crystal  symmetry  case  method  average electron effective mass [m₀]
Gd2O2(SeO4)  I-42m  -  r2SCAN  0.76
CsBiSSe  R3m  +1.6% biaxial strain in the (0001) plane, other dimensions held  r²SCAN+SOC  0.25
AgNO2  C2  -  r²SCAN+rVV10  2.10
NaPdIO6  P-31c  -  r2SCAN  5.00